Calculated properties

We ran LDA on LaCu2BiO2Se2 (space group No. 99) and found that its E_f is -1.50 eV atom⁻¹.

When Y2Sc2GaN5 (space group No. 71) is calculated with r2SCAN, the E_f is -1.56 eV atom⁻¹.

We ran LDA on Ag2GaBSe4 (space group No. 40) (remark: doubtful: it includes the strain energy of another functional's geometry) and found that its E_f is -0.15 eV atom⁻¹.

Experiment gives MgSeO4 (phase not stated) a formation enthalpy of -968.51 kJ/mol (298 K). When MgSeO4 (space group No. 74) is calculated with HSE06, the E_f is -1.43 eV atom⁻¹.